Formula; Symmetry; experimental value; Theory; Remark; Formation energy [eV atom⁻¹]
Sc2(CN2)3; R-3c; -; r2SCAN+rVV10; -; -0.89
AsSeI; P2_1/c; -; HSE06, corrected for spin-orbit coupling; it relaxed far from the starting structure; -0.18
Pb4ScSb3O13; R3m; -; DFT (r2SCAN); -; -1.81
Cs2Pb2STe2; C2/m; -; DFT (LDA); doubtful: it includes the strain energy of another functional's geometry; -0.68
BaHoCuS3; Cmcm; -; hybrid DFT (HSE06); -; -1.94
Ca2C2At; C2/c; -; DFT (r2SCAN); -; -0.60
W3Mn; Pm-3n; -; DFT (r2SCAN); -; 0.14
PbSn5Br12; C2/m; -; r2SCAN+rVV10; -; -0.82
Na2MnSn2S6; C2/m; -; DFT (r2SCAN); -; -0.91
Sn2WSe4Te2; P3m1; -; DFT (LDA); doubtful: it includes the strain energy of another functional's geometry; -0.06
CeGdO2S; P3m1; -; DFT (r2SCAN); -; -3.39
Y3N2; R-3m; -; r2SCAN+rVV10; -; -1.60
Pd4Cu5Al; P4/mmm; -; DFT (r2SCAN); -; -0.31
Na2AlNiO4; P2/m; -; DFT (r2SCAN); not the ground state; -2.14
La3Zn4Ge2; C2/m; -; DFT (r2SCAN); -; -0.66
CoW3(PO4)6; R3; -; r2SCAN+U; -; -2.28
silver indium selenide (AgInSe2); R-3m; AgInSe2 (I-42d): formation enthalpy = -241.8 kJ/mol; AM05; -; -0.31
MgBeS2; Cm; -; DFT (r2SCAN); -; -1.37
Mo10Si6C; P-31m; -; SG4; doubtful: it includes the strain energy of another functional's geometry; -0.46
Tl5Ca3Br12; P-62m; -; r2SCAN+rVV10; -; -1.52
TlUO2(HSeO3)(SeO3); P2_1/c; -; DFT (r2SCAN); -; -1.65
CuInGe2O6; R3; -; hybrid DFT (HSE06); doubtful: it includes the strain energy of another functional's geometry; -1.49
Ca6P3N; R-3; -; r2SCAN+rVV10; -; -1.23
BaAcPd2P2; P-3m1; -; DFT (r2SCAN); -; -1.26
silver aluminum selenide (AgAlSe2); P-4m2; -; r2SCAN+rVV10; -; -0.68
Li2TiBr6; P-31m; -; DFT (LDA); doubtful: it includes the strain energy of another functional's geometry; -1.65
Sr2Ir3Ge; R-3m; -; DFT (r2SCAN); -; -0.41
alpha-tungsten monoboride; -; formation enthalpy = -66.1 kJ/mol (tetragonal, 298 K); optB88-vdW; -; -0.30
Cr2RhPt; I-4m2; -; DFT (r2SCAN); -; -0.20
LiHg2TlSe2S2; C2; -; optB88-vdW; -; -0.45
NbAgIrCu; Pmmm; -; mBEEF; doubtful: it includes the strain energy of another functional's geometry; 0.10
Sr4CoFeN4; P2_1/m; -; DFT (r2SCAN); -; -0.69